Computed values

Formula	Space group	Functional	Result
fluorite-type cobalt disilicide	Fm-3m, no. 225	LDA	volume of the unit cell (Z = 4) 147.7 Å³
tetragonal MgAg2ZrSe4	I-42m, no. 121	PBEsol	volume of the unit cell (16 atoms) 424.5 Å³